Simulation summary

formula	space group	case	method	remark	energy of substitution [eV]
B1 indium(III) arsenide	-	Zr incorporated on the In sublattice (Zr$_{In}$), 1/16 substitution	PET-OMAD-S (machine-learned potential)	-	-1.5
Ga$_7$Te$_{10}$	R32, #155	Hg incorporated on the Ga sublattice (Hg$_{Ga}$) (site 1 of 3), 1/14 substitution	LDA	doubtful: it includes the strain energy of another functional's geometry	0.8
D022 NbPd$_3$	-	Ge incorporated on the Nb sublattice (Ge$_{Nb}$), 1/9 substitution	PET-OMat-S (machine-learned potential)	-	0.4
Ge$_3$HfO$_8$	P2/m, #10	Si incorporated on the Ge sublattice (Si$_{Ge}$) (site 2 of 2), 1/12 substitution	HSE06	doubtful: two programs disagree under PBEsol	-2.7
Ruddlesden-Popper Ba2ZrO4	I4/mmm	Pd substituting for Zr, 1 in 5	PBEsol	-	8.6
CdRh2O4	I41/amd	Pt substituting for Rh, 1 in 8	LDA	doubtful: it includes the strain energy of another functional's geometry	1.7
BiHf$_2$SbTi$_2$	I4mm, #107	Ga incorporated on the Sb sublattice (Ga$_{Sb}$), 1/5 substitution	r2SCAN+D3(BJ)-ATM+SOC	doubtful: it includes the strain energy of another functional's geometry	0.1
2H-NbSe2	P63/mmc	Cr substituting for Nb, 1 in 8	r2SCAN+rVV10	doubtful: the cells may be in different spin or electronic states, so their differences needn't come from the stated change	0.9
BrCl$_2$Rb	R$\bar{3}$m, #166	Te incorporated on the Br sublattice (Te$_{Br}$), 1/12 substitution	HSE06	doubtful: it includes the strain energy of another functional's geometry	0.6
MoSi2-type AlAu$_2$	I4/mmm, #139	In incorporated on the Al sublattice (In$_{Al}$), 1/9 substitution	PET-OMat-S (machine-learned potential)	-	0.9
LaCo4B	P6/mmm	Sr substituting for La (20-fold site), 1 in 6	PET-OMat-S (machine-learned potential)	-	1.3
HfPt$_2$S$_2$Se$_4$	P3m1, #156	P incorporated on the S sublattice (P$_{S}$) (next to 3 Hf), 1/8 substitution	rVV10	-	2.1
germanium(IV) sulfide	P4$_2$/nmc, #137	Sc incorporated on the Ge sublattice (Sc$_{Ge}$), 1/8 substitution	HSE06+D3(BJ)	doubtful: it includes the strain energy of another functional's geometry	-1.9
gallium sesquisulfide	I4$_1$md, #109	Zn incorporated on the Ga sublattice (Zn$_{Ga}$), 1/16 substitution	PET-OMat-S (machine-learned potential)	-	0.7
HgZn3S3Te	P3m1	Se substituting for S (next to 3 Hg and 1 Zn), 1 in 12	HSE06	-	0.1
P$_2$SbSe$_3$Y$_6$	P$\bar{1}$, #2	Cl incorporated on the P sublattice (Cl$_{P}$), 1/6 substitution	mBEEF	doubtful: it includes the strain energy of another functional's geometry	1.3
Al$_{11}$RuY	C2/m, #12	Lu incorporated on the Y sublattice (Lu$_{Y}$), 1/4 substitution	optB88-vdW	doubtful: it includes the strain energy of another functional's geometry	0.5
O$_3$SrTc	C2/m, #12	Bi incorporated on the Tc sublattice (Bi$_{Tc}$), 1/6 substitution	r²SCAN	doubtful: two programs disagree under PBEsol	3.4
Mo$_2$S$_{10}$Sn$_2$W	P1, #1	Bi incorporated on the Sn sublattice (Bi$_{Sn}$), 1/4 substitution	LDA	doubtful: it includes the strain energy of another functional's geometry	0.6
wurtzite aluminum nitride	P6$_3$mc, #186	Ir incorporated on the Al sublattice (Ir$_{Al}$), 1/24 substitution	r²SCAN	-	7.7
Hf2Nb3C5	C2/m	Mo substituting for Nb (site 1 of 2), 1 in 9	PBEsol	-	1.2
AgAuS	P21/m	P substituting for S, 1 in 12	rVV10	-	1.0
MgAuIn	F-43m	Sn substituting for In, 1 in 16	r2SCAN+D3(BJ)	doubtful	-0.1
Ga$_2$Sc$_5$Si	Fmmm, #69	Nb incorporated on the Sc sublattice (Nb$_{Sc}$) (11-fold site), 1/20 substitution	PBEsol	-	0.7
Cu$_4$HfSc$_5$	P4/mmm, #123	Nb incorporated on the Hf sublattice (Nb$_{Hf}$), 1/4 substitution	r²SCAN	-	0.2
V2Si2O7	C2/m	B substituting for Si, 1 in 6	r²SCAN	-	1.8
Ba4Ge2O	P21/m	Sn substituting for Ge (site 1 of 2), 1 in 8	PBEsol	-	-0.3
CFeLaN	P4/nmm, #129	Mn incorporated on the Fe sublattice (Mn$_{Fe}$), 1/8 substitution	MACE-MPA-0 (machine-learned potential)	-	0.2
CdSe$_6$Zn$_5$	Cm, #8	Te incorporated on the Se sublattice (Te$_{Se}$) (site 1 of 6), 1/18 substitution	r2SCAN+D3(BJ)	-	0.6
InMg$_2$SnSr	I4mm, #107	La incorporated on the Sr sublattice (La$_{Sr}$), 1/9 substitution	r²SCAN	-	-0.1
YRhH6	R-3m	Ba substituting for Y, 1 in 4	HSE06	doubtful: it includes the strain energy of another functional's geometry	2.8
S$_2$SeY$_2$	Immm, #71	P incorporated on the S sublattice (P$_{S}$), 1/14 substitution	LDA	doubtful: it includes the strain energy of another functional's geometry	3.5